Computed values

When wurtzite BeO is calculated with BEEF-vdW, the longitudinal sound speed is 12.0 km s⁻¹, the shear sound velocity is 7.37 km s⁻¹ and the Θ_D is 1257 K. Measurements on it find a longitudinal speed of sound of 12.157 km/s (wurtzite, 298 K, Hill average of single-crystal elastic constants, ultrasonic pulse), a transverse speed of sound of 7.411 km/s (wurtzite, 298 K, Hill average from single-crystal constants, ultrasonic pulse) and a Debye temperature of 1173 K (approximate).
We ran r²SCAN+rVV10 on amorphous Si63B21K16 oxide (remark: a learned potential made the glass) and found that its longitudinal speed of sound is 5.12 km s⁻¹ and its shear-wave velocity V_S is 2.99 km s⁻¹.